RuIr$_{5}$Ga$_{6}$ [Immm, No. 71]
functional: r²SCAN
states at the Fermi level: 0.15 per eV per atom

Zr2WNi [P4/mmm]
functional: r²SCAN
unscreened plasma energy of free electrons: 4.74 eV
least unscreened plasma energy over polarisations: 4.42 eV
lowest plasmon: 19.31 eV
plasmonic quality −ε1/ε2 at 633 nm: 0.08
sunlight absorbed by an opaque piece: 38 %
daylight through a 10 nm film: 20 %

NaMg$_{4}$P$_{3}$ [R$\bar{3}$m, No. 166]
functional: r2SCAN+rVV10
formation energy: -0.76 eV/atom

SrLaAuTe$_{2}$S [Cmcm, No. 63], (011) surface plane, terminated by Au (out of AuTe) over Te (out of AuTe) and S, from the bulk band edges
functional: HSE
surface ionization energy: 5.53 eV